First-principles data

Q: What does r²SCAN give for trigonal GaAl₃N₂As₂ (P3m1)?
A: The lowest optical phonon at the zone centre (negative if imaginary) is 61.78 cm⁻¹.

Task: estimate the r²SCAN+rVV10 result for trigonal Rb₂Gd₂TeS₃ (P3m1).
Answer: mean electron mass 0.71 m_e

Q: What does r²SCAN give for tetragonal PrB₂C₂ (P4/mbm)?
A: The absorption of a small sphere in water (400 to 700 nm) is 21 μm²/μm³ and the absorption of a small sphere in water (700 to 1350 nm) is 19 μm²/μm³.

Task: estimate the r²SCAN with spin–orbit coupling result for Ba3Y2H2O5 (Imm2).
Answer: valence spin splitting 2 meV and conduction spin splitting 0.00 meV

Q: What does r²SCAN give for a neutral Ni vacancy in LaNiRhSn2 (P4/nmm) (30-atom cell)?
A: The density of states within about 0.4 eV of the Fermi level is 0.547 states/eV per atom.

Task: estimate the HSE result for monoclinic C₄H₈N₂S₂ (C2/c).
Answer: calculated band gap 4.84 eV

Task: estimate the r²SCAN+rVV10 result for monoclinic PtSnSe₄ (P2/m).
Answer: bulk modulus 40 GPa

Q: What does revTPSS give for PtSe2 (P-3m1)?
A: The energy of formation is -0.33 eV/atom.

Q: What does r²SCAN give for tetragonal Y₂Co₂Ga (P4/mbm) (remark: doubtful: it relaxed to a cell whose proportions differ from the given one's by over 8%)?
A: The net moment is 0.42 μB/atom.

Q: What does r²SCAN+rVV10 give for the Zn(0001)/ZrSe₂ monolayer contact?
A: The unrelaxed work of separation is 0.588 J/m², the spacing is 2.96 Å, the work function of the contact is 4.30 eV and the change of vacuum level on adding the sheet is 0.790 eV.

Q: What does r²SCAN give for orthorhombic MoPd₂Ge₃ (Pmc2₁)?
A: The colour CIELAB (L*) is 76, the colour CIELAB (a*) is 0.00, the colour CIELAB (b*) is 0.00 and the colour CIELAB (C*) is 1.

Q: What does r²SCAN with HSE06 band edges give for N on S's site in CuZn2GaS4 (I-42m) (remark: further charges may be stable)?
A: The zero phonon line (electron capture at charge 0) is 1.97 eV, the relaxation energy (electron capture at charge 0) is 0.22 eV, the mean phonon energy (electron capture at charge 0) is 38 meV, the lower bound on the Huang Rhys factor (electron capture at charge 0) is 5.8, the classical barrier to nonradiative capture (electron capture at charge 0) is 3.47 eV and the emission peak if radiative (electron capture at charge 0) is 1.75 eV.

Q: What does r²SCAN give for monoclinic Ce₂RhIr (P2₁/m)?
A: The plasma frequency is 3.47 eV, the rms Fermi velocity is 2.91 ×10⁵ m/s, the resistivity times mean free path is 12.8 ×10⁻¹⁶ Ω m², the lowest plasma frequency is 3.26 eV, the highest plasma frequency is 3.61 eV and the resistivity times mean free path along best axis is 12.1 ×10⁻¹⁶ Ω m².

Task: estimate the r²SCAN result for tetragonal Y₂MgPd₄Ga₃ (P4̄m2).
Answer: unscreened plasma energy of free electrons 4.52 eV, least unscreened plasma energy over polarisations 4.23 eV, lowest plasmon 12.92 eV, plasmonic quality −ε1/ε2 at 633 nm 0.94, sunlight absorbed by an opaque piece 33 % and daylight through a 10 nm film 44 %

Task: estimate the r²SCAN result for tetragonal Co₂NbIn (P4/mmm).
Answer: quadrupole coupling size (Nb) 41.6 MHz, highest NQR line (Nb) 6.93 MHz, field gradient Vzz (In) -11.5 ×10²¹ V/m², field gradient's asymmetry (In) 0.00, quadrupole coupling size (In) 214 MHz and highest NQR line (In) 35.7 MHz

Q: What does r²SCAN give for the monoclinic Cs₃Sb₂(NO₃)₃F₆(100) surface (C2/c) (terminated by O over O and CsNF)?
A: The outer atoms move out from slab middle (O) is -0.14 Å.